With r2SCAN, we obtain for rhombohedral Al4 Ir2 Mn1 in R-3m an energy above the hull (EAH) of 0.0 meV atom⁻¹, an E_coh of 5.40 eV/atom, a DOS at EF of 0.26 per eV per atom, a bare electronic specific heat coefficient γ of 4.20 mJ/(mol K²), a crystal density of 8.71 g/cm3 and a formation energy E_f calculated with spin–orbit coupling (SOC) of -0.839 eV/atom.

Calculations on cubic Ag1 Cu4 La1 in F-43m with r2SCAN yield an energy above the hull (EAH) of 9 meV atom⁻¹, an E_coh of 3.88 eV/atom, a DOS at EF of 0.42 per eV per atom, a bare electronic specific heat coefficient γ of 5.94 mJ/(mol K²) and a crystal density of 8.71 g/cm3.

Calculations on hexagonal Cu1 Hf3 Sb2 Zr3 in P-62m with r2SCAN yield an energy above the hull (EAH) of 0.0 meV atom⁻¹, an E_coh of 5.58 eV/atom, a DOS at EF of 0.63 per eV per atom, a bare electronic specific heat coefficient γ of 13.32 mJ/(mol K²), a crystal density of 9.73 g/cm3 and a formation energy E_f calculated with spin–orbit coupling (SOC) of -0.568 eV/atom.

With r2SCAN, we obtain for rhombohedral B6 Co2 Dy5 in R-3m an energy above the hull (EAH) of 0.0 meV atom⁻¹, a DOS at EF of 0.32 per eV per atom, a bare electronic specific heat coefficient γ of 9.8 mJ/(mol K²) and a crystal density of 8.54 g/cm3.

Calculations on orthorhombic ordered Ba0.5Sr0.5Sn0.5Ge0.5 in Amm2 with r2SCAN yield an energy above the hull (EAH) of 36 meV atom⁻¹, an E_coh of 3.49 eV/atom, a DOS at EF of 0.29 per eV per atom, a bare electronic specific heat coefficient γ of 1.36 mJ/(mol K²), a crystal density of 5.03 g/cm3 and a formation energy E_f calculated with spin–orbit coupling (SOC) of -0.749 eV/atom.

Calculations on orthorhombic Nb1 Ta1 Ti1 W1 in Cmm2 with r2SCAN yield an energy above the hull (EAH) of 68 meV atom⁻¹, an E_coh of 6.75 eV/atom, a DOS at EF of 1.21 per eV per atom, a bare electronic specific heat coefficient γ of 11.44 mJ/(mol K²), a crystal density of 12.24 g/cm3 and a formation energy E_f calculated with spin–orbit coupling (SOC) of 0.016 eV/atom.

With r2SCAN+rVV10, we obtain for triclinic Cl6 Cu2 Rb2 Tl1 in P-1 an energy above the hull (EAH) of 46 meV atom⁻¹, an E_coh of 3.20 eV/atom, a DOS at EF of 0.46 per eV per atom, a bare electronic specific heat coefficient γ of 11.9 mJ/(mol K²), a crystal density of 3.77 g/cm3 and a formation energy E_f calculated with spin–orbit coupling (SOC) of -1.357 eV/atom.

With r2SCAN, we obtain for Cs2Mg5Pb3 in I4/mmm an energy above the hull (EAH) of 0.0 meV atom⁻¹, an E_coh of 2.08 eV/atom, a DOS at EF of 0.37 per eV per atom, a bare electronic specific heat coefficient γ of 8.8 mJ/(mol K²), a crystal density of 5.12 g/cm3 and a formation energy E_f calculated with spin–orbit coupling (SOC) of -0.261 eV/atom.